* CaBe2P2 (space group No. 164), (10-11)-oriented surface, slab thickness = 8.7 Å: PBEsol surface energy 0.59 J/m²
* CaAuInGa (space group No. 12), (1 0 0)-oriented surface, slab thickness = 10.4 Å: PBEsol surface energy 0.80 J/m²